First-principles data

Calculations on Ba<sub>2</sub>Sb<sub>2</sub>O<sub>2</sub>Se<sub>3</sub> (#12) with r2SCAN+SOC (remark: The undoped crystal's own electrons and holes change the coefficient by 10 μV/K or more up to 10¹⁸ per cm³ at 900 K, and the second set's often at heavier doping and lower temperature too. Those values hang on the gap, and on giving electrons and holes the same relaxation time. r2SCAN usually makes a gap too narrow. HSE06 gives these bands a gap of 1.39 eV) yield a Seebeck coefficient α (undoped, direction of maximum σ, T = 600 K) of -575 uV/K, a Seebeck coefficient α (undoped, direction of maximum σ, T = 900 K) of -366 uV/K, a Seebeck coefficient α without doping (second most conductive axis, T = 600 K) of 914 uV/K, a Seebeck coefficient α without doping (second most conductive axis, T = 900 K) of 696 uV/K, an intrinsic thermopower along the third most conductive direction at 600 K of 764 uV/K and an intrinsic thermopower along the third most conductive direction at 900 K of 588 uV/K. Calculations on beta-SnSe with HSE06+SOC yield a S<sub>c</sub> (undoped, 300 K) of 757 uV/K, a S<sub>c</sub> (undoped, 600 K) of 470 uV/K and a S<sub>c</sub> (undoped, 900 K) of 360 uV/K. With r2SCAN+SOC, we obtain for rubidium copper sulfide (RbCu<sub>3</sub>S<sub>2</sub>) (#12) (remark: The undoped crystal's own electrons and holes change the coefficient by 10 μV/K or more up to 10¹⁹ per cm³ at 900 K, and the second set's often at heavier doping and lower temperature too. Those values hang on the gap, and on giving electrons and holes the same relaxation time. r2SCAN usually makes a gap too narrow. HSE06 gives these bands a gap of 1.54 eV) a thermoelectric power of the undoped crystal at 600 K of -307 uV/K and a thermoelectric power of the undoped crystal at 900 K of -215 uV/K. Calculations on Na2PdF4 (P21/c) with r2SCAN+SOC yield a Seebeck coefficient α (undoped, direction of maximum σ, T = 900 K) of 1023 uV/K and a Seebeck coefficient α without doping (second most conductive axis, T = 900 K) of -992 uV/K. With r2SCAN+SOC, we obtain for copper indium gallium selenide (Cu<sub>2</sub>InGaSe<sub>4</sub>) (#121) (remark: The undoped crystal's own electrons and holes change the coefficient by 10 μV/K or more up to 10¹⁹ per cm³ at 300 K, up to 10¹⁹ at 600 K and up to 10²⁰ at 900 K, and the second set's often at heavier doping and lower temperature too. Those values, of which some even have their sign reversed, hang on the gap, and on giving electrons and holes the same relaxation time. r2SCAN usually makes a gap too narrow. HSE06 gives these bands a gap of 0.78 eV) an intrinsic S<sub>aa</sub>(300 K) of -128 uV/K, an intrinsic S<sub>aa</sub>(600 K) of -80 uV/K, an intrinsic S<sub>aa</sub>(900 K) of -70 uV/K, a S<sub>c</sub> (undoped, 300 K) of -138 uV/K, a S<sub>c</sub> (undoped, 600 K) of -92 uV/K and a S<sub>c</sub> (undoped, 900 K) of -80 uV/K. With HSE06+SOC, we obtain for ordered InAs<sub>0.25</sub>P<sub>0.75</sub> (#38) an intrinsic S<sub>aa</sub>(600 K) of -583 uV/K, an intrinsic S<sub>aa</sub>(900 K) of -373 uV/K, an intrinsic S<sub>bb</sub>(600 K) of -688 uV/K, an intrinsic S<sub>bb</sub>(900 K) of -429 uV/K, a S<sub>c</sub> (undoped, 600 K) of -647 uV/K and a S<sub>c</sub> (undoped, 900 K) of -408 uV/K. With HSE06+SOC, we obtain for ZnIn2Te4 (P-42m) a thermoelectric power of the undoped crystal at 600 K of -522 uV/K and a thermoelectric power of the undoped crystal at 900 K of -390 uV/K. With r2SCAN+SOC, we obtain for ordered Ba<sub>0.8</sub>Sr<sub>0.2</sub>Te (#166) an intrinsic S<sub>aa</sub>(900 K) of -347 uV/K. Calculations on orthorhombic CuS (Cmcm) with HSE06+SOC yield a S<sub>c</sub> (undoped, 300 K) of 4 uV/K. With r2SCAN+SOC, we obtain for titanium sulfide (TiS<sub>2</sub>) (#166) (remark: The undoped crystal's own electrons and holes change the coefficient by 10 μV/K or more up to 10¹⁹ per cm³ at 300 K, up to 10²⁰ at 600 K and up to 10²⁰ at 900 K, and the second set's often at heavier doping and lower temperature too. Those values hang on the gap, and on giving electrons and holes the same relaxation time. r2SCAN usually makes a gap too narrow. HSE06 gives these bands a gap of 0.61 eV) a thermoelectric power of the undoped crystal at 300 K of 127 uV/K, a thermoelectric power of the undoped crystal at 600 K of 84 uV/K and a thermoelectric power of the undoped crystal at 900 K of 67 uV/K. With HSE06+SOC, we obtain for orthorhombic calcium gold nitride (Ca₂AuN) (Cmcm, #63) an intrinsic S<sub>aa</sub>(300 K) of 91 uV/K, an intrinsic S<sub>aa</sub>(600 K) of 53 uV/K and an intrinsic S<sub>aa</sub>(900 K) of 15 uV/K. With HSE06+SOC, we obtain for Sr<sub>5</sub>As<sub>2</sub>P<sub>6</sub> (#12) a Seebeck coefficient α (undoped, direction of maximum σ, T = 900 K) of -485 uV/K, a Seebeck coefficient α without doping (second most conductive axis, T = 900 K) of -545 uV/K and an intrinsic thermopower along the third most conductive direction at 900 K of -147 uV/K. With r2SCAN+SOC, we obtain for Si<sub>2</sub>Se (#63) (remark: The undoped crystal's own electrons and holes change the coefficient by 10 μV/K or more up to 10¹⁹ per cm³ at 300 K, up to 10²⁰ at 600 K and up to 10²⁰ at 900 K, and the second set's often at heavier doping and lower temperature too. Those values, of which some even have their sign reversed, hang on the gap, and on giving electrons and holes the same relaxation time. r2SCAN usually makes a gap too narrow. HSE06 gives these bands a gap of 0.50 eV) an intrinsic S<sub>aa</sub>(300 K) of -32 uV/K, an intrinsic S<sub>aa</sub>(600 K) of -31 uV/K, an intrinsic S<sub>aa</sub>(900 K) of -33 uV/K, an intrinsic S<sub>bb</sub>(300 K) of 294 uV/K, an intrinsic S<sub>bb</sub>(600 K) of 256 uV/K and an intrinsic S<sub>bb</sub>(900 K) of 234 uV/K. Calculations on barium bismuth oxide (Ba<sub>7</sub>Bi<sub>4</sub>O) (#12) with r2SCAN+SOC (remark: The undoped crystal's own electrons and holes change the coefficient by 10 μV/K or more up to 10¹⁸ per cm³ at 600 K and up to 10¹⁹ at 900 K, and the second set's often at heavier doping and lower temperature too. Those values, of which some even have their sign reversed, hang on the gap, and on giving electrons and holes the same relaxation time. r2SCAN usually makes a gap too narrow. HSE06 gives these bands a gap of 1.09 eV) yield a Seebeck coefficient α (undoped, direction of maximum σ, T = 600 K) of -772 uV/K, a Seebeck coefficient α (undoped, direction of maximum σ, T = 900 K) of -550 uV/K, a Seebeck coefficient α without doping (second most conductive axis, T = 600 K) of -128 uV/K, a Seebeck coefficient α without doping (second most conductive axis, T = 900 K) of -199 uV/K, an intrinsic thermopower along the third most conductive direction at 600 K of -396 uV/K and an intrinsic thermopower along the third most conductive direction at 900 K of -338 uV/K. With r2SCAN+SOC, we obtain for IrAsP (#14) (remark: The undoped crystal's own electrons and holes change the coefficient by 10 μV/K or more up to 10¹⁸ per cm³ at 900 K, and the second set's often at heavier doping and lower temperature too. Those values hang on the gap, and on giving electrons and holes the same relaxation time. r2SCAN usually makes a gap too narrow. HSE06 gives these bands a gap of 1.30 eV) a Seebeck coefficient α (undoped, direction of maximum σ, T = 600 K) of 604 uV/K, a Seebeck coefficient α (undoped, direction of maximum σ, T = 900 K) of 424 uV/K, a Seebeck coefficient α without doping (second most conductive axis, T = 600 K) of 554 uV/K, a Seebeck coefficient α without doping (second most conductive axis, T = 900 K) of 400 uV/K, an intrinsic thermopower along the third most conductive direction at 600 K of -131 uV/K and an intrinsic thermopower along the third most conductive direction at 900 K of -34 uV/K. Calculations on Ge3Te2Se (Pmmn) with r2SCAN+SOC (remark: The undoped crystal's own electrons and holes change the coefficient by 10 μV/K or more up to 10¹⁹ per cm³ at 600 K and up to 10²⁰ at 900 K, and the second set's often at heavier doping and lower temperature too. Those values hang on the gap, and on giving electrons and holes the same relaxation time. r2SCAN usually makes a gap too narrow. HSE06 gives these bands a gap of 0.44 eV) yield a S<sub>c</sub> (undoped, 300 K) of -302 uV/K and a S<sub>c</sub> (undoped, 600 K) of -156 uV/K. Calculations on Sr<sub>2</sub>Sb<sub>2</sub>O<sub>2</sub>Se<sub>3</sub> (#12) with HSE06+SOC yield a Seebeck coefficient α (undoped, direction of maximum σ, T = 600 K) of -551 uV/K, a Seebeck coefficient α (undoped, direction of maximum σ, T = 900 K) of -316 uV/K, a Seebeck coefficient α without doping (second most conductive axis, T = 600 K) of 450 uV/K, a Seebeck coefficient α without doping (second most conductive axis, T = 900 K) of 310 uV/K, an intrinsic thermopower along the third most conductive direction at 600 K of 772 uV/K and an intrinsic thermopower along the third most conductive direction at 900 K of 555 uV/K. Calculations on barium tungsten sulfide (Ba<sub>2</sub>WS<sub>5</sub>) (#107) with HSE06+SOC yield an intrinsic S<sub>aa</sub>(600 K) of 69 uV/K, an intrinsic S<sub>aa</sub>(900 K) of 27 uV/K, a S<sub>c</sub> (undoped, 600 K) of -191 uV/K and a S<sub>c</sub> (undoped, 900 K) of -182 uV/K. Calculations on bismuth zinc indium sulfide (BiZnInS<sub>4</sub>) (#74) with r2SCAN+SOC (remark: The undoped crystal's own electrons and holes change the coefficient by 10 μV/K or more up to 10¹⁹ per cm³ at 900 K, and the second set's often at heavier doping and lower temperature too. Those values hang on the gap, and on giving electrons and holes the same relaxation time. r2SCAN usually makes a gap too narrow. HSE06 gives these bands a gap of 1.20 eV) yield an intrinsic S<sub>aa</sub>(600 K) of -462 uV/K, an intrinsic S<sub>aa</sub>(900 K) of -326 uV/K, an intrinsic S<sub>bb</sub>(600 K) of -281 uV/K, an intrinsic S<sub>bb</sub>(900 K) of -180 uV/K, a S<sub>c</sub> (undoped, 600 K) of -355 uV/K and a S<sub>c</sub> (undoped, 900 K) of -264 uV/K. With r2SCAN+SOC, we obtain for CuAuAl2Te4 (I-4) an intrinsic S<sub>aa</sub>(600 K) of -643 uV/K, an intrinsic S<sub>aa</sub>(900 K) of -434 uV/K, a S<sub>c</sub> (undoped, 600 K) of -573 uV/K and a S<sub>c</sub> (undoped, 900 K) of -369 uV/K. With HSE06+SOC, we obtain for TeSe2 (P21) a Seebeck coefficient α (undoped, direction of maximum σ, T = 600 K) of 440 uV/K, a Seebeck coefficient α (undoped, direction of maximum σ, T = 900 K) of 304 uV/K, a Seebeck coefficient α without doping (second most conductive axis, T = 600 K) of -78 uV/K, an intrinsic thermopower along the third most conductive direction at 600 K of 406 uV/K and an intrinsic thermopower along the third most conductive direction at 900 K of 280 uV/K. Calculations on HgAgSbSe<sub>2</sub> (#11) with HSE06+SOC yield a Seebeck coefficient α (undoped, direction of maximum σ, T = 600 K) of -368 uV/K, a Seebeck coefficient α (undoped, direction of maximum σ, T = 900 K) of -299 uV/K, a Seebeck coefficient α without doping (second most conductive axis, T = 600 K) of 248 uV/K and a Seebeck coefficient α without doping (second most conductive axis, T = 900 K) of 201 uV/K. With r2SCAN+SOC, we obtain for Ba2SnTe2S2 (P21/m) (remark: The undoped crystal's own electrons and holes change the coefficient by 10 μV/K or more up to 10¹⁸ per cm³ at 900 K, and the second set's often at heavier doping and lower temperature too. Those values hang on the gap, and on giving electrons and holes the same relaxation time. r2SCAN usually makes a gap too narrow. HSE06 gives these bands a gap of 1.30 eV) a Seebeck coefficient α (undoped, direction of maximum σ, T = 600 K) of -722 uV/K, a Seebeck coefficient α (undoped, direction of maximum σ, T = 900 K) of -559 uV/K, a Seebeck coefficient α without doping (second most conductive axis, T = 600 K) of 589 uV/K, a Seebeck coefficient α without doping (second most conductive axis, T = 900 K) of 426 uV/K, an intrinsic thermopower along the third most conductive direction at 600 K of -86 uV/K and an intrinsic thermopower along the third most conductive direction at 900 K of -100 uV/K. Calculations on Sn<sub>2</sub>Sb<sub>2</sub>Te<sub>5</sub> (#164) with HSE06+SOC yield a thermoelectric power of the undoped crystal at 600 K of 158 uV/K and a thermoelectric power of the undoped crystal at 900 K of 130 uV/K. With HSE06+SOC, we obtain for yttrium aluminum carbide (YAlC) (#63) a S<sub>c</sub> (undoped, 300 K) of -6 uV/K, a S<sub>c</sub> (undoped, 600 K) of -10 uV/K and a S<sub>c</sub> (undoped, 900 K) of -13 uV/K. Calculations on silver tantalum telluride (Ag<sub>3</sub>TaTe<sub>4</sub>) (#215) with HSE06+SOC yield a thermoelectric power of the undoped crystal at 900 K of 522 uV/K. With r2SCAN+SOC, we obtain for ordered Hg<sub>0.5</sub>Cd<sub>0.5</sub>S (#115) (remark: The undoped crystal's own electrons and holes change the coefficient by 10 μV/K or more up to 10¹⁸ per cm³ at 600 K and up to 10¹⁹ at 900 K, and the second set's often at heavier doping and lower temperature too. Those values, of which some even have their sign reversed, hang on the gap, and on giving electrons and holes the same relaxation time. r2SCAN usually makes a gap too narrow. HSE06 gives these bands a gap of 1.22 eV) a thermoelectric power of the undoped crystal at 600 K of -377 uV/K and a thermoelectric power of the undoped crystal at 900 K of -232 uV/K. Calculations on lithium lanthanum copper oxide (LiLa<sub>4</sub>CuO<sub>8</sub>) (#65) with r2SCAN+SOC (remark: The undoped crystal's own electrons and holes change the coefficient by 10 μV/K or more up to 10¹⁹ per cm³ at 900 K, and the second set's often at heavier doping and lower temperature too. Those values hang on the gap, and on giving electrons and holes the same relaxation time. r2SCAN usually makes a gap too narrow. HSE06 gives these bands a gap of 2.64 eV) yield an intrinsic S<sub>aa</sub>(600 K) of -660 uV/K, an intrinsic S<sub>aa</sub>(900 K) of -513 uV/K, an intrinsic S<sub>bb</sub>(600 K) of 1097 uV/K, an intrinsic S<sub>bb</sub>(900 K) of 774 uV/K, a S<sub>c</sub> (undoped, 600 K) of -788 uV/K and a S<sub>c</sub> (undoped, 900 K) of -610 uV/K. With r2SCAN+SOC, we obtain for silver bismuth cadmium oxide (Ag<sub>3</sub>BiCd<sub>2</sub>O<sub>6</sub>) (#12) (remark: The undoped crystal's own electrons and holes change the coefficient by 10 μV/K or more up to 10²¹ per cm³ at 300 K, up to 10²¹ at 600 K and up to 10²¹ at 900 K, and the second set's often at heavier doping and lower temperature too. Those values, of which some even have their sign reversed, hang on the overlap, and on giving electrons and holes the same relaxation time. r2SCAN can close a real gap. HSE06 gives these bands a gap of 0.76 eV) a Seebeck coefficient α (undoped, direction of maximum σ, T = 300 K) of 0 uV/K, a Seebeck coefficient α (undoped, direction of maximum σ, T = 600 K) of -22 uV/K, a Seebeck coefficient α (undoped, direction of maximum σ, T = 900 K) of -35 uV/K, a Seebeck coefficient α without doping (second most conductive axis, T = 300 K) of 19 uV/K, a Seebeck coefficient α without doping (second most conductive axis, T = 600 K) of 6 uV/K and a Seebeck coefficient α without doping (second most conductive axis, T = 900 K) of -2 uV/K. With r2SCAN+SOC, we obtain for lithium copper oxide (Li<sub>3</sub>CuO<sub>3</sub>) (#136) (remark: The undoped crystal's own electrons and holes change the coefficient by 10 μV/K or more up to 10¹⁸ per cm³ at 900 K, and the second set's often at heavier doping and lower temperature too. Those values hang on the gap, and on giving electrons and holes the same relaxation time. r2SCAN usually makes a gap too narrow; The holes are so heavy that they may hop rather than move in bands, which the calculation assumes) a thermoelectric power of the undoped crystal at 900 K of -659 uV/K. Calculations on Bi<sub>2</sub>AgS<sub>3</sub>Cl (#11) with r2SCAN+SOC (remark: The undoped crystal's own electrons and holes change the coefficient by 10 μV/K or more up to 10¹⁸ per cm³ at 600 K and up to 10¹⁹ at 900 K, and the second set's often at heavier doping and lower temperature too. Those values hang on the gap, and on giving electrons and holes the same relaxation time. r2SCAN usually makes a gap too narrow. HSE06 gives these bands a gap of 1.16 eV) yield a Seebeck coefficient α (undoped, direction of maximum σ, T = 600 K) of -252 uV/K, a Seebeck coefficient α (undoped, direction of maximum σ, T = 900 K) of -133 uV/K, a Seebeck coefficient α without doping (second most conductive axis, T = 600 K) of 280 uV/K, a Seebeck coefficient α without doping (second most conductive axis, T = 900 K) of 276 uV/K, an intrinsic thermopower along the third most conductive direction at 600 K of 310 uV/K and an intrinsic thermopower along the third most conductive direction at 900 K of 340 uV/K. With HSE06+SOC, we obtain for bismuth phosphide (BiP<sub>5</sub>) (#11) a Seebeck coefficient α (undoped, direction of maximum σ, T = 300 K) of -60 uV/K, a Seebeck coefficient α (undoped, direction of maximum σ, T = 600 K) of -53 uV/K, a Seebeck coefficient α (undoped, direction of maximum σ, T = 900 K) of -42 uV/K, a Seebeck coefficient α without doping (second most conductive axis, T = 300 K) of 25 uV/K, a Seebeck coefficient α without doping (second most conductive axis, T = 600 K) of 48 uV/K and a Seebeck coefficient α without doping (second most conductive axis, T = 900 K) of 62 uV/K.